Calculations on rock-salt BiPu with BEEF-vdW (remark: not the ground state) yield a total magnetic moment per formula unit of 5.09 μB.